Computed values

Compound  Symmetry  Functional  Result
Ba₂PtH₄  I4/mmm  PET-OMAD-S (machine-learned potential)  cell volume V 233.4 Å³; number of atoms in the cell 14
Ba2Ag2AsSb  Amm2  MACE-MPA-0 (machine-learned potential)  cell volume V (12 atoms) 362.2 Å³